Within r²SCAN, Pt4 Y5 [Pnma, no. 62] is found to have a DOS at EF of 0.71 per eV per atom. Within r²SCAN, P1 S1 Y1 [Pnma, no. 62] is found to have an imaginary dielectric function ε2 (interband only) at 0.5 eV of 0.60, an imaginary dielectric function ε2 (interband only) at 0.75 eV of 3.0, an imaginary dielectric function ε2 (interband only) at 1 eV of 3.2, an imaginary dielectric function ε2 (interband only) at 1.25 eV of 3.1, an imaginary dielectric function ε2 (interband only) at 1.5 eV of 2.9 and an imaginary dielectric function ε2 (interband only) at 2 eV of 4.8. Zn(0001) on YAlO3(100) (orthorhombic perovskite structure) was studied in r²SCAN+rVV10, where its metal–substrate distance equals 2.40 Å. Within HSE06+SOC, hole-type charge carriers in Os1 Si1 Zr1 [Pnma, no. 62] is found to have a thermoelectric power at 900 K and a carrier density of 1e+18 cm⁻³ of -16 μV/K, a thermoelectric power at 900 K and a carrier density of 1e+19 cm⁻³ of -10 μV/K, a thermoelectric power at 900 K and a carrier density of 1e+20 cm⁻³ of 40 μV/K and a thermoelectric power at 900 K and a carrier density of 1e+21 cm⁻³ of 124 μV/K. Sc3Ir [Pnma] was studied in r²SCAN, Reuss's bound at 300 K, where its bulk modulus in the Reuss approximation at T = 300 K from the r2SCAN meta-GGA equals 79.7 GPa. SrCu3Au2 [P6/mmm] was studied in r²SCAN (remark: metallic, and in good metals electrons carry most of the heat), where its B/G ratio equals 2.66, its longitudinal sound velocity vL equals 3.79 km s⁻¹, its transverse wave speed cT equals 1.90 km s⁻¹, its mean sound speed equals 2.13 km s⁻¹, its Debye temp. equals 242 K and its κph,min equals 0.61 W m⁻¹ K⁻¹. Within r²SCAN, Ba2 Cu3 Pd1 [Fmmm, no. 69] is found to have an average Bader charge of Ba of 1.22 e, an average Bader charge of Pd of -0.98 e and an average Bader charge of Cu of -0.49 e. C2 Te1 Y2 [C2/c, no. 15] was studied in r²SCAN, where its unscreened free-electron (Drude) plasma energy equals 1.79 eV, its minimum principal-axis bare plasma energy ħω_p,min equals 1.06 eV, its first (lowest) plasmon energy equals 15.46 eV, its solar-weighted absorptance of an optically thick sample equals 58 %, its daylight transmittance of a 10 nm film equals 60 % and its width of the hyperbolic region equals 0.83 eV.